First-principles data

tetragonal lead tetrafluoride in I4/mmm, #139; optB86b-vdW; unit-cell volume (10 atoms): 149.9 Å³
β-lithium nitride; r²SCAN; unit-cell volume (Z = 2): 67.36 Å³
cubic palladium monosilicide in F4̄3m, #216; SCAN+rVV10; unit-cell volume (8 atoms): 154.7 Å³; volume per atom: 19.34 Å³
Sr2ZrRuO6 in I4/m; SevenNet-0 (machine-learned potential); unit-cell volume: 269.3 Å³; number of formula units Z: 2
trigonal RuMnLiBr₆ in P3̄1c, #163; r²SCAN+U+rVV10; unit-cell volume (Z = 2): 431.6 Å³
rhombohedral NbTaCu₂O₆ in R3, #146; MACE-MPA-0 (machine-learned potential); unit-cell volume (hexagonal axes): 344.3 Å³; number of atoms in the cell: 30; volume per atom: 11.48 Å³
trigonal AlIn₂N₃ in P3m1, #156; GGA-PBEsol; unit-cell volume: 164.9 Å³; number of atoms in the cell: 12
AuCuIn4 in P4/mmm; r²SCAN; unit-cell volume (6 atoms): 133.6 Å³
NaSmGeO4 in Pnma; HSE; unit-cell volume (Z = 4): 408.0 Å³; volume per atom: 14.57 Å³
CaIn2O4 in Pnma; r²SCAN; unit-cell volume (28 atoms): 352.0 Å³; volume per atom: 12.57 Å³
rhombohedral Ga₃AlAg₄O₈ in R3̄m, #166; WC; unit-cell volume (hexagonal axes): 570.5 Å³; number of formula units Z: 3
InAu2SbBi2 in R3m; BLYP; unit-cell volume (hexagonal axes, 18 atoms): 552.1 Å³
orthorhombic Sn₂Ta in Fddd, #70; PET-OMAD-S (machine-learned potential); unit-cell volume (48 atoms): 1048 Å³; volume per atom: 21.82 Å³
Pb3O4 in P42/mbc; r²SCAN; unit-cell volume: 525.3 Å³; number of formula units Z: 4; volume per atom: 18.76 Å³
tetragonal Bi₂MnCa in P4/nmm, #129; PET-OMat-S (machine-learned potential); unit-cell volume (8 atoms): 223.1 Å³
W2BeB in Amm2; GGA-PBE; unit-cell volume (Z = 2): 87.52 Å³; volume per atom: 10.94 Å³
triclinic V₂ZrS₅ in P1̄, #2; r²SCAN+rVV10; unit-cell volume (32 atoms): 614.7 Å³
tetragonal CoPdPtFe in I4̄m2, #119; SOGGA; unit-cell volume: 103.3 Å³; number of atoms in the cell: 8; volume per atom: 12.92 Å³
rhombohedral PbAu₃Sr₂ in R3̄m, #166; r²SCAN-L; unit-cell volume (hexagonal axes, Z = 3): 461.0 Å³
BaSrHf2O6 in Imm2; BLYP; unit-cell volume: 297.0 Å³; number of formula units Z: 2
CeMgPd in P-62m; r²SCAN; unit-cell volume (Z = 3): 209.6 Å³; volume per atom: 23.29 Å³
trigonal palladium ditelluride in P3̄m1, #164; r²SCAN0; unit-cell volume: 74.28 Å³; number of formula units Z: 1
monoclinic TlAuCs in P2₁/c, #14; r²SCAN; unit-cell volume (Z = 4): 451.6 Å³
tetragonal MgCaGeCl₆ in P4₂nm, #102; r²SCAN+rVV10; unit-cell volume: 451.6 Å³; number of formula units Z: 2
rhombohedral Cm₆OsO₁₂ in R3̄, #148; r²SCAN; unit-cell volume (hexagonal axes, 57 atoms): 828.8 Å³; volume per atom: 14.54 Å³
monoclinic ThCaBr₆ in C2/m, #12; rVV10; unit-cell volume (16 atoms): 566.0 Å³; volume per atom: 35.38 Å³
CsCl-type RhHf; rVV10; unit-cell volume (Z = 1): 35.64 Å³
tetragonal CuHfSi₂ in P4/nmm, #129; GGA-PBEsol; unit-cell volume (Z = 2): 118.3 Å³; volume per atom: 14.78 Å³
Ca2Rh2Ag in C2/m; SCAN+rVV10; unit-cell volume (10 atoms): 206.5 Å³
CsTlI2 in P-3m1; SevenNet-l3i5 (machine-learned potential); unit-cell volume (Z = 1): 206.1 Å³
rhombohedral Cr₂Ti₂HfN₅ in R3m, #160; PET-OMat-S (machine-learned potential); unit-cell volume (hexagonal axes, 30 atoms): 292.3 Å³
hexagonal Fe₃Mo₂Nb₂ in P6/mmm, #191; GGA-PBE; unit-cell volume (7 atoms): 99.47 Å³; volume per atom: 14.21 Å³